Computed values

Within Stillinger-Weber (force field), ordered HgS<sub>0.5</sub>Te<sub>0.5</sub> [#156] is found to have a lowest optical phonon at the zone centre (negative if imaginary) of 20.43 cm⁻¹.
CsNa2LaI6 [R3] was studied in DFT (PBEsol), where its lowest optical phonon at the zone centre (negative if imaginary) equals 24.71 cm⁻¹, its mean electronic relative permittivity equals 3.576, its long-wavelength refractive index (mean over directions) equals 1.891 and its birefringence (extraordinary less ordinary index) equals 0.004.
Within DFT (PBEsol), Au<sub>3</sub>Sn<sub>2</sub>Pb [#155] is found to have a lowest optical phonon at the zone centre (negative if imaginary) of 33.23 cm⁻¹.
Within optPBE-vdW, Mo<sub>2</sub>Si [#140] is found to have a lowest optical phonon at the zone centre (negative if imaginary) of 131.7 cm⁻¹.